Calculated properties

With r2SCAN meta-GGA, we obtain for Y2Cu3Zn14 [R-3m] a ρ of 7.48 g/cm^3, an energy relative to competing phases of -11 meV per atom, a cohesion energy of 2.43 eV atom⁻¹ and a density of states at the Fermi energy of 0.34 per eV per atom.
Calculations on cubic pyrochlore scandium pyrogermanate with r2SCAN meta-GGA yield a ρ of 5.20 g/cm^3, an energy relative to competing phases of -8 meV per atom and a cohesion energy of 6.02 eV atom⁻¹.